Calculated properties

| Formula | Space group | Method | Result |
|---|---|---|---|
| Al$_{2}$Fe$_{3}$Si$_{3}$O$_{12}$ | Ia$\bar{3}$d | B3LYP | magnetic moment 4.0 μB/formula unit |
| GaAgSi$_{2}$P$_{4}$ | I$\bar{4}$ | r2SCAN+rVV10 | M$_{tot}$ per f.u. 0.00 μ_B |